Within r²SCAN+SOC, Ti3Mo5 in #123 is found to have a cell volume of 125.5 Å³ and a number of formula units Z of 1.

Within r²SCAN, Fe2GaAl in #139 is found to have a unit cell volume of 101.3 Å³, a number of formula units Z of 2 and a volume per atom of 12.66 Å³.

Ta2Pd2AlIn in #115 was studied in MS1, where its unit cell volume (6 atoms) equals 112.4 Å³.

tungstenite (WS2) in #194 was studied in rev-vdW-DF2, where its unit-cell volume equals 107.9 Å³ and its number of formula units Z equals 2.